Simulation summary

Sc₄Co [I4/m, tetragonal]; r2SCAN meta-GGA; frequency of the lowest Γ-point optical mode (negative values denote imaginary frequencies) 93.39 cm⁻¹
half-Heusler ZrCoAs, +2.4% equibiaxial strain in (001), other strain components zero; r2SCAN meta-GGA; frequency of the lowest Γ-point optical mode (negative values denote imaginary frequencies) 191.9 cm⁻¹
BaSb₂O₆ [P4/mmm, tetragonal]; MACE-MPA-0 (machine-learned potential); frequency of the lowest Γ-point optical mode (negative values denote imaginary frequencies) 65.76 cm⁻¹
Cd₂GeTe₄ [I4̄, tetragonal]; r2SCAN meta-GGA; frequency of the lowest Γ-point optical mode (negative values denote imaginary frequencies) 43.82 cm⁻¹
Hf2CuGe [P4/mmm]; HSE06 hybrid DFT; frequency of the lowest Γ-point optical mode (negative values denote imaginary frequencies) 92.65 cm⁻¹
MgZr2Rh [P4mm], +1% uniaxial strain along [110]; HSE06 hybrid DFT; frequency of the lowest Γ-point optical mode (negative values denote imaginary frequencies) 125.3 cm⁻¹
chalcostibite CuSbS2 [Pnma], -2.4% biaxial strain in the (001) plane, other dimensions held; DFT (PBEsol); frequency of the lowest Γ-point optical mode (negative values denote imaginary frequencies) 27.63 cm⁻¹
InTaO₄ [Cmmm, orthorhombic]; HISS; frequency of the lowest Γ-point optical mode (negative values denote imaginary frequencies) 57.14 cm⁻¹
Nb₂Ti₂CN₃ [P2/m, monoclinic]; SevenNet-0 (machine-learned potential); frequency of the lowest Γ-point optical mode (negative values denote imaginary frequencies) 124.8 cm⁻¹
Ba₂Au₂CoO₂Se₂ [I4/mmm, tetragonal], at the lattice parameters of Ba₂Ag₂CoO₂Se₂; DFT (PBEsol); frequency of the lowest Γ-point optical mode (negative values denote imaginary frequencies) -52.69 cm⁻¹
SrCO₃ [R3m, rhombohedral]; DFT (PBEsol); frequency of the lowest Γ-point optical mode (negative values denote imaginary frequencies) 120.7 cm⁻¹; direction-averaged optical dielectric constant 2.908; directionally averaged long-wavelength refractive index 1.705; refractive index difference ne − no -0.209 [experiment: SrCO3 (Pnma): refractive index = 1.61 (at 589 nm); SrCO3 (strontianite, Pnma): size of the birefringence = 0.148 (at 589 nm)]
Ge₂Bi₂S₅ [R3m, rhombohedral]; rVV10; frequency of the lowest Γ-point optical mode (negative values denote imaginary frequencies) 28.23 cm⁻¹
Ca3La4O9 [R32]; r2SCAN meta-GGA; frequency of the lowest Γ-point optical mode (negative values denote imaginary frequencies) -81.90 cm⁻¹; direction-averaged optical dielectric constant 3.830; directionally averaged long-wavelength refractive index 1.957; refractive index difference ne − no -0.014
HfZrMo₂Si₂ [I4mm, tetragonal]; r2SCAN meta-GGA; frequency of the lowest Γ-point optical mode (negative values denote imaginary frequencies) 116.3 cm⁻¹
Sc₂AlGaN₄ [C2/m, monoclinic], +2.4% (001) biaxial strain; r2SCAN meta-GGA; frequency of the lowest Γ-point optical mode (negative values denote imaginary frequencies) 97.00 cm⁻¹; direction-averaged optical dielectric constant 7.627; directionally averaged long-wavelength refractive index 2.762
In₄B₃P₆Sb [R3m, rhombohedral]; PET-OMat-S (machine-learned potential); frequency of the lowest Γ-point optical mode (negative values denote imaginary frequencies) 32.52 cm⁻¹
Ga₄AlN₂As₃ [R3m, rhombohedral]; PET-OMAD-S (machine-learned potential); frequency of the lowest Γ-point optical mode (negative values denote imaginary frequencies) 42.97 cm⁻¹
BaNiSn₂ [Cmcm, orthorhombic]; DFT (PBEsol); frequency of the lowest Γ-point optical mode (negative values denote imaginary frequencies) 48.43 cm⁻¹
Zr₂InN [P6₃/mmc, hexagonal], +1% (112̄0) biaxial strain; r2SCAN meta-GGA; frequency of the lowest Γ-point optical mode (negative values denote imaginary frequencies) 63.45 cm⁻¹
VWN [P31m, trigonal]; MACE-MPA-0 (machine-learned potential); frequency of the lowest Γ-point optical mode (negative values denote imaginary frequencies) 56.27 cm⁻¹
Al₂PAs [P4̄m2, tetragonal], at p = 4 GPa; DFT (PBEsol); frequency of the lowest Γ-point optical mode (negative values denote imaginary frequencies) 102.6 cm⁻¹
Cd₅HgZn₂Se₈ [P3m1, trigonal]; r2SCAN meta-GGA; frequency of the lowest Γ-point optical mode (negative values denote imaginary frequencies) 15.93 cm⁻¹; mean phonon thermal conductivity κph at a temperature of 300 K 1.662 W/m-K; κ_lat ⊥ c at 300 K 1.929 W/m-K; c-axis lattice thermal conductivity at 300 K 1.129 W/m-K; isotropic average of the lattice thermal conductivity tensor at 300 K in the absence of isotopic disorder 1.682 W/m-K
Li₃AlGa₂O₆ [C2/m, monoclinic]; r2SCAN meta-GGA; frequency of the lowest Γ-point optical mode (negative values denote imaginary frequencies) 161.5 cm⁻¹; direction-averaged optical dielectric constant 3.277; directionally averaged long-wavelength refractive index 1.810
Na₂AlGaS₄ [I4̄2m, tetragonal], at the lattice parameters of Na₂AlGaSe₄; r2SCAN meta-GGA; frequency of the lowest Γ-point optical mode (negative values denote imaginary frequencies) -57.63 cm⁻¹; direction-averaged optical dielectric constant 4.195; directionally averaged long-wavelength refractive index 2.048; refractive index difference ne − no 0.219
YNi [Cmcm, orthorhombic]; MACE-MPA-0 (machine-learned potential); frequency of the lowest Γ-point optical mode (negative values denote imaginary frequencies) 123.7 cm⁻¹
Cs₂Na₂STe [P4mm, tetragonal]; DFT (PBEsol); frequency of the lowest Γ-point optical mode (negative values denote imaginary frequencies) 43.13 cm⁻¹; direction-averaged optical dielectric constant 4.292; mean phonon thermal conductivity κph at a temperature of 300 K 0.701 W/m-K; κ_lat ⊥ c at 300 K 0.791 W/m-K; c-axis lattice thermal conductivity at 300 K 0.519 W/m-K; isotropic average of the lattice thermal conductivity tensor at 300 K in the absence of isotopic disorder 0.702 W/m-K
Zn₂Sn [Fm3̄m, cubic]; r2SCAN meta-GGA; frequency of the lowest Γ-point optical mode (negative values denote imaginary frequencies) 108.0 cm⁻¹
MnPtNi₄ [Cmmm, orthorhombic], uniaxially strained by -1.5% along [100]; DFT (PBEsol); frequency of the lowest Γ-point optical mode (negative values denote imaginary frequencies) 142.1 cm⁻¹
HfFeIrIn [F4̄3m, cubic], -2.4% (110) biaxial strain; r2SCAN meta-GGA; frequency of the lowest Γ-point optical mode (negative values denote imaginary frequencies) 161.2 cm⁻¹
Cd₂Zn₂S₃Te [R3m, rhombohedral]; SG4; frequency of the lowest Γ-point optical mode (negative values denote imaginary frequencies) 20.57 cm⁻¹
BaZn₂GeSi [I4mm, tetragonal]; SevenNet-0 (machine-learned potential); frequency of the lowest Γ-point optical mode (negative values denote imaginary frequencies) 42.64 cm⁻¹
HgSbP [Cm, monoclinic], uniaxially strained by -0.8% along [010]; rVV10; frequency of the lowest Γ-point optical mode (negative values denote imaginary frequencies) 25.70 cm⁻¹